{"compound": "C10H12BrNO3", "space_group": "P2_1", "method": "r²SCAN+rVV10", "electron effective mass [m_e]": 3.10}
{"compound": "Cu2MgMn4(PO4)6", "space_group": "P1", "method": "r²SCAN+U", "electron effective mass [m_e]": 3.10}
{"compound": "CsRbPbBrI3", "space_group": "Imm2", "method": "TASK", "electron effective mass [m_e]": 0.23}
{"compound": "GeC", "space_group": "P2/m", "method": "DFT (PBEsol)", "remark": "doubtful: it relaxed to a cell whose proportions differ from the given one's by over 8%", "electron effective mass [m_e]": 0.10}
{"compound": "Bi2TaNbO8", "space_group": "P-1", "system": "2:2 superlattice", "method": "mTASK", "remark": "doubtful", "electron effective mass [m_e]": 1.93}
{"compound": "HBiS2", "space_group": "C2/m", "method": "HSE06+D3(BJ)", "electron effective mass [m_e]": 0.17}
{"compound": "CdMnCr4S8", "space_group": "F-43m", "method": "r2SCAN meta-GGA", "electron effective mass [m_e]": 0.68}
{"compound": "K2AgZnCl5", "space_group": "Cmc2_1", "method": "r²SCAN+rVV10", "electron effective mass [m_e]": 0.47}
{"compound": "Ba2AuO2Cl", "space_group": "R-3m", "method": "DFT (PBEsol)", "electron effective mass [m_e]": 0.66}
{"compound": "Cs5HBr4", "space_group": "C2/m", "method": "r2SCAN meta-GGA", "electron effective mass [m_e]": 0.90}
{"compound": "HfPt3S6Se2", "space_group": "P3m1", "method": "rVV10", "remark": "doubtful: the gap is so narrow that the bands may be inverted", "electron effective mass [m_e]": 0.64}
{"compound": "Cd[B(OH)4]2·2H2O", "space_group": "P2/c", "method": "r²SCAN+rVV10", "electron effective mass [m_e]": 0.54}
{"compound": "Na3GaSe3", "space_group": "P21/c", "method": "r²SCAN+rVV10", "electron effective mass [m_e]": 0.26}
{"compound": "BaSm2PdO5", "space_group": "P4/mbm", "method": "r2SCAN meta-GGA", "electron effective mass [m_e]": 3.40}
{"compound": "Np(PO4)F", "space_group": "C2/m", "method": "r2SCAN meta-GGA", "electron effective mass [m_e]": 45.00}
{"compound": "Pb(SCN)Cl", "space_group": "Pnma", "method": "r2SCAN meta-GGA", "electron effective mass [m_e]": 1.80}
{"compound": "H3PO4", "space_group": "Cm", "method": "r²SCAN+D4", "electron effective mass [m_e]": 0.50}
{"compound": "C18H15FN2O2", "space_group": "P-1", "method": "r²SCAN+rVV10", "electron effective mass [m_e]": 8.60}
{"compound": "Ga(SO4)F", "space_group": "C2/c", "method": "r²SCAN+rVV10", "electron effective mass [m_e]": 0.61}
{"compound": "Ba4SiSb4", "space_group": "P4_2/nmc", "method": "r²SCAN+rVV10", "electron effective mass [m_e]": 0.59}
{"compound": "CsU2O4F5", "space_group": "Cmcm", "method": "r2SCAN meta-GGA", "electron effective mass [m_e]": 17.00}
{"compound": "KCr2Cl6", "space_group": "P-31m", "method": "r²SCAN+U+rVV10", "electron effective mass [m_e]": 11.00}
{"compound": "Ra3Sr3S2O4", "space_group": "P-1", "method": "DFT-LDA", "electron effective mass [m_e]": 0.55}
{"compound": "PbHfSiO5", "space_group": "C2/c", "system": "(100)-plane biaxial strain: +1.5%", "method": "HSE06 hybrid DFT", "remark": "doubtful", "electron effective mass [m_e]": 1.38}
{"compound": "Ca2SiSe4", "space_group": "Ama2", "method": "r²SCAN+D3(BJ)", "electron effective mass [m_e]": 0.52}
{"compound": "In3Al2P3As2", "space_group": "R3m", "method": "HSE06 hybrid DFT", "electron effective mass [m_e]": 0.10}
{"compound": "K2AgSrCl5", "space_group": "Cmc2_1", "method": "r²SCAN+rVV10", "electron effective mass [m_e]": 0.47}
{"compound": "GdBiTe3", "space_group": "R3m", "method": "r²SCAN+rVV10", "electron effective mass [m_e]": 0.91}
{"compound": "RbPuSe4", "space_group": "P4/nbm", "method": "r²SCAN+rVV10", "electron effective mass [m_e]": 6.10}
{"compound": "CaBi2O3(TeO3)", "space_group": "R3", "method": "r2SCAN meta-GGA", "electron effective mass [m_e]": 1.00}
{"compound": "CsKRuO4", "space_group": "P2_1/m", "method": "r2SCAN meta-GGA", "electron effective mass [m_e]": 48.00}
{"compound": "cubic pyrochlore Ca2Ta2O7", "system": "[111] axis strained uniaxially by -1.6%", "method": "HSE06 hybrid DFT", "electron effective mass [m_e]": 0.69}